DFT results

Q: What does r2SCAN meta-GGA give for YSc₃Mg₂ intermetallic (P4/mmm)?
A: The energy above hull (E_hull) is 56 meV/atom, the cohesive energy is 3.27 eV/atom, the electronic density of states at the Fermi level N(E_F) is 1.04 per eV per atom, the band value of the electronic specific heat coefficient is 14.76 mJ/(mol K²) and the ρ is 2.98 g/cc.